Calculated properties

Q: What does r²SCAN give for YZrAu4Zn2 [P4/mmm, tetragonal]?
A: The maximum ρλ over the transport axes is 11.7 ×10⁻¹⁶ Ω m².

Q: What does r²SCAN give for Ti3AsN [Cmcm, orthorhombic]?
A: The maximum ρλ over the transport axes is 33.0 ×10⁻¹⁶ Ω m².

Task: estimate the r²SCAN result for LaRuRhP2 [I-4m2].
Answer: maximum ρλ over the transport axes 20.4 ×10⁻¹⁶ Ω m²

Q: What does r²SCAN give for Ag2Au4Sb [I4/mmm]?
A: The maximum ρλ over the transport axes is 14.1 ×10⁻¹⁶ Ω m².

Q: What does r²SCAN give for La2Ag6Ga3 [P-62m]?
A: The maximum ρλ over the transport axes is 24.1 ×10⁻¹⁶ Ω m².

Q: What does r²SCAN give for La4PtN2 [Cmcm]?
A: The maximum ρλ over the transport axes is 26.9 ×10⁻¹⁶ Ω m² and the degree of spin polarization of the current is 7 %.

Task: estimate the r²SCAN result for Pd3Pt2Ga2 [C2/m, monoclinic].
Answer: maximum ρλ over the transport axes 12.8 ×10⁻¹⁶ Ω m²

Task: estimate the r²SCAN result for SmCoSi3 [I4mm, tetragonal].
Answer: maximum ρλ over the transport axes 20.8 ×10⁻¹⁶ Ω m²

Q: What does r²SCAN give for Fe7Co [Immm, orthorhombic]?
A: The maximum ρλ over the transport axes is 10.5 ×10⁻¹⁶ Ω m² and the degree of spin polarization of the current is 56 %.

Q: What does r2SCAN+rVV10 give for AlSnS2 [P3m1, trigonal]?
A: The maximum ρλ over the transport axes is 162 ×10⁻¹⁶ Ω m².

Q: What does r²SCAN give for Zr2Ni4InAl [P-3m1, trigonal]?
A: The maximum ρλ over the transport axes is 13.8 ×10⁻¹⁶ Ω m².

Task: estimate the r²SCAN result for VNiP [P-62m].
Answer: maximum ρλ over the transport axes 36.6 ×10⁻¹⁶ Ω m²

Q: What does r2SCAN+rVV10 give for InSnTe3 [C2/m]?
A: The maximum ρλ over the transport axes is 130 ×10⁻¹⁶ Ω m².

Task: estimate the r²SCAN result for Ti4CuGaN2 [P-6m2, hexagonal].
Answer: maximum ρλ over the transport axes 20.2 ×10⁻¹⁶ Ω m²

Q: What does r²SCAN give for Y2Pt3InSi4 [P-4m2, tetragonal]?
A: The maximum ρλ over the transport axes is 46.6 ×10⁻¹⁶ Ω m².

Q: What does r²SCAN give for HfZrTiNb [P4mm, tetragonal]?
A: The maximum ρλ over the transport axes is 12.6 ×10⁻¹⁶ Ω m².

Q: What does r²SCAN give for CaTi2Rh3 [P4/mmm, tetragonal]?
A: The maximum ρλ over the transport axes is 19.2 ×10⁻¹⁶ Ω m².

Task: estimate the r²SCAN result for Pt2TiAl [Pmmn].
Answer: maximum ρλ over the transport axes 22.2 ×10⁻¹⁶ Ω m²

Task: estimate the r²SCAN result for Pd8Au2Ge [C2/m, monoclinic].
Answer: maximum ρλ over the transport axes 22.5 ×10⁻¹⁶ Ω m²

Q: What does r²SCAN give for Hf6GeAs3P2 [C2/m]?
A: The maximum ρλ over the transport axes is 32.7 ×10⁻¹⁶ Ω m².

Task: estimate the r²SCAN result for LiAgRhF6 [P-31c, trigonal].
Answer: maximum ρλ over the transport axes 70.8 ×10⁻¹⁶ Ω m² and degree of spin polarization of the current -100 %

Task: estimate the r²SCAN result for CaCuAs2 [Cmcm].
Answer: maximum ρλ over the transport axes 127 ×10⁻¹⁶ Ω m²

Q: What does r²SCAN give for Zn4GaAl4 [I4/mmm, tetragonal]?
A: The maximum ρλ over the transport axes is 6.99 ×10⁻¹⁶ Ω m².

Task: estimate the r²SCAN result for LaAlSi [I-4m2].
Answer: maximum ρλ over the transport axes 78.5 ×10⁻¹⁶ Ω m²

Q: What does r²SCAN give for Ta4NiPt [P4/mcc, tetragonal]?
A: The maximum ρλ over the transport axes is 20.5 ×10⁻¹⁶ Ω m².

Task: estimate the r²SCAN result for Sc3Pd2Zn4 [C2/m, monoclinic].
Answer: maximum ρλ over the transport axes 30.7 ×10⁻¹⁶ Ω m²

Q: What does r²SCAN give for Sr3Ir2In2 [Pbcm, orthorhombic]?
A: The maximum ρλ over the transport axes is 66.9 ×10⁻¹⁶ Ω m².

Q: What does r²SCAN give for LaFe9Si4 [I4/mcm, tetragonal]?
A: The maximum ρλ over the transport axes is 20.6 ×10⁻¹⁶ Ω m² and the degree of spin polarization of the current is 59 %.

Q: What does r²SCAN give for Mg8PtZn2 [C2/m, monoclinic]?
A: The maximum ρλ over the transport axes is 16.7 ×10⁻¹⁶ Ω m².

Q: What does r²SCAN give for YbCuBi [P63/mmc, hexagonal]?
A: The maximum ρλ over the transport axes is 107 ×10⁻¹⁶ Ω m².

Task: estimate the r2SCAN+rVV10 result for La4FeBi2 [I4/mmm, tetragonal].
Answer: maximum ρλ over the transport axes 28.0 ×10⁻¹⁶ Ω m² and degree of spin polarization of the current -13 %

Task: estimate the r2SCAN+rVV10 result for Ba4InO [Cmcm].
Answer: maximum ρλ over the transport axes 414 ×10⁻¹⁶ Ω m² and degree of spin polarization of the current 43 %